First-principles data

Compound & Space group & Functional & Result \\
\hline
Na2LaCeSn2 & P-6m2 & r2SCAN & electron occupation of the 4f subshell per cerium atom 1.2; centre of gravity of the occupied Ce 4f states with respect to the Fermi energy -0.20 eV; electron occupation of the 5s subshell per tin atom 1.4; centre of gravity of the occupied Sn 5s states with respect to the Fermi energy -6.76 eV; electron occupation of the 5p subshell per tin atom 3.2; centre of gravity of the occupied Sn 5p states with respect to the Fermi energy -1.42 eV \\
NaBa4CuO4(CO3)2 & I-42m & r2SCAN & 1D u$_{rms}$(Na) at 0 K 0.057 angstrom; 1D u$_{rms}$(Ba) at 0 K 0.037 angstrom; 1D u$_{rms}$(Cu) at 0 K 0.037 angstrom; 1D u$_{rms}$(C) at 0 K 0.055 angstrom; 1D u$_{rms}$(O) at 0 K 0.069 angstrom \\